At the a learned potential, in random cells that it relaxed and DFT didn't level, Pd₂Cu₁₁Zn₇ (space group P4/mmm) (pair: Cu Zn) shows an ordering energy by a learned potential, in cells that it relaxed and DFT didn't of 27 meV per atom.